At the r²SCAN+rVV10 level, Cl2Pt2Th3 (space group P-3m1) shows a density of 9.89 g/cm³, an energy above competing phases of 163 meV/atom, a cohesive energy of 6.34 eV/atom and a states at Fermi level of 0.63 per eV per atom.